Computed values

formula, space group, case, theory, remark, static dielectric constant, experiment
monoclinic Li₂SO₄·H₂O, "P2₁, #4", -, r2SCAN meta-GGA, -, 5.2, "static permittivity = 10.3 (298 K, component eps22)"
trigonal HfZr₂SiC₄, "P3m1, #156", "biaxial ε_∥ = +1.5%, (112̄0) plane", GGA-PBEsol, doubtful, 22.3, -
BaYSe2F, P4/mmm, -1% biaxial strain in the (001) plane, r2SCAN meta-GGA, -, 24.5, -
orthorhombic K₂PdP₂, "Cmcm, #63", -, r²SCAN and r²SCAN+rVV10, -, 10.9, -
orthorhombic CaO₂ (calcium dioxide), "Pna2₁, #33", "biaxial ε_∥ = -3%, (001) plane", r²SCAN+D3(BJ)-ATM, -, 8.6, -
Ruddlesden–Popper Sr₃Ti₂O₇, -, "biaxial ε_∥ = -0.8%, (001) plane", r²SCAN+D3(BJ)-ATM, -, 67.5, "unstrained Sr3Ti2O7 (I4/mmm): static permittivity = 58 (ceramic, microwave frequency)"
monoclinic Sr₂AgAuO₄, "C2/m, #12", -, r2SCAN meta-GGA, doubtful, 16.1, -
monoclinic CuAl₂Se₃Br, "Cm, #8", at the lattice parameters of CuAl₂Se₃I, GGA-PBEsol, doubtful, 8.2, -
monoclinic Ag₂In₂TeSe₃, "C2, #5", -, r²SCAN and r²SCAN+rVV10, -, 11.7, -
monoclinic Cu(NH₃)₂Br, "C2/c, #15", -, r²SCAN and r²SCAN+rVV10, -, 5.9, -
SrMgSe4, I222, -, r2SCAN meta-GGA, -, 11.5, -
orthorhombic YBO₂Te, "Cmc2₁, #36", -, r2SCAN meta-GGA, -, 10.0, -
monoclinic LaPN₂, "C2/c, #15", -, r2SCAN meta-GGA, -, 15.3, -
orthorhombic KCu(CO₃)F, "Pmc2₁, #26", -, r²SCAN and HSE06, -, 5.8, -
triclinic Si₃GeS₄Se₄, "P1, #1", -, GGA-PBEsol, -, 9.0, -
tetragonal KNaSmNbO₅, "P4/nmm, #129", -, r2SCAN meta-GGA, -, 13.1, -
orthorhombic BaLaAuSeS₂, "Cmcm, #63", -, r²SCAN and r²SCAN+rVV10, -, 16.5, -
tetragonal Al₂SnSe, "I4̄2d, #122", "biaxial ε_∥ = +1%, (110) plane", GGA-PBEsol, doubtful, 16.9, -
tetragonal Zn₂TeS, "P4̄m2, #115", -, r2SCAN meta-GGA, -, 10.0, -
NaBrO3, P213, -, r2SCAN meta-GGA, -, 5.8, "static permittivity = 5.7 (298 K, unclamped, at 1 kHz)"
orthorhombic Ca₂Ga₂O₅, "Ima2, #46", -, r2SCAN meta-GGA, -, 13.5, -
trigonal SrCa₂Mg₆N₆, "P3̄1m, #162", -, GGA-PBEsol, -, 18.5, -
LaYMo2N6, Amm2, -1.5% biaxial strain in the (010) plane, GGA-PBEsol, doubtful, 27.0, -
AuInSe2, C2, -, GGA-PBEsol, doubtful, 17.3, -